compound; symmetry; theory; result
C9H6N2O3; #14; r²SCAN+rVV10; "E above hull 487 meV/atom; E_coh 5.10 eV atom⁻¹; D_calc 1.66 g/cm3"
BaH2At; #69; r²SCAN+rVV10; "E above hull 25 meV/atom; D_calc 5.41 g/cm3; formation energy E_f calculated with spin–orbit coupling (SOC) -0.918 eV atom⁻¹"